Calculations on PtCoGe (P3m1, trigonal) with r2SCAN (remark: doubtful: it relaxed to a cell whose proportions differ from the given one's by over 8%) yield a net magnetization of 0.40 μ_B/atom.

With r2SCAN+U, we obtain for NiGeO4 (I41md) a net magnetization of 0.00 μ_B/atom.

Calculations on La2Fe2Ge2N (C2/m, monoclinic) with r2SCAN yield a net magnetization of 0.00 μ_B/atom.

With r2SCAN+U, we obtain for Ra2LaCu2TaO8 (P4/mmm) a net magnetization of 0.00 μ_B/atom.

With r2SCAN+U, we obtain for Cu2Pd3O8 (C2/m, monoclinic) a net magnetization of 0.00 μ_B/atom.

Calculations on Sr2RuMnO6 (I4/m) with mBEEF (remark: not the ground state; doubtful: the run may have ended in a false, metastable or unconverged electronic or spin state) yield a net magnetization of 0.31 μ_B/atom.

With r2SCAN, we obtain for Ti4Nb3In (P4/mmm, tetragonal) a net magnetization of 0.00 μ_B/atom.

With AM05, we obtain for Rh2VSn (I4/mmm) a net magnetization of 0.28 μ_B/atom.